Computed values

crystal; space group; functional; spectral reflectance R(λ) at 450 nm [%]; spectral reflectance R(λ) at 550 nm [%]; spectral reflectance R(λ) at 633 nm [%]; spectral reflectance R(λ) at 650 nm [%]
Cu3TeS4; Pmn21; r2SCAN; 45; 44; 46; 46
Pd5BiSb; P4/mmm; r2SCAN; 49; 56; 61; 62
yttrium niobium iridium germanide (Y₂NbIr₄Ge₃); #115; r2SCAN; 47; 43; 44; 45
indium tantalum sulfide (InTa₄S₈); #194; r2SCAN; 29; 26; 22; 21
intermetallic Y₂RuPt; #123; r2SCAN; 44; 45; 47; 48
intermetallic CaAg₂In; #194; r2SCAN; 50; 55; 76; 77
Ba2Ga3Al; Cm; r2SCAN; 60; 58; 58; 58
SrMgRu2Ge2; P4mm; r2SCAN; 39; 44; 41; 42
PtZnAl; Cmcm; r2SCAN; 46; 42; 56; 61
intermetallic NiRh₂Cu; #99; r2SCAN; 70; 74; 76; 76
C14 Laves phase Tc₂Ho; -; r2SCAN; 62; 63; 65; 66
ordered Sr₀.₇₅Ca₀.₂₅Zn; #123; r2SCAN; 60; 61; 59; 58
Rh2ZnIn2; Immm; r2SCAN; 44; 54; 57; 57
La2Au4Ga3Si; P-4m2; r2SCAN; 50; 56; 54; 54
intermetallic La₄Ni₃Bi₈; #115; r2SCAN+rVV10; 41; 46; 45; 46
Y₂NS; #194; r2SCAN; 22; 32; 34; 35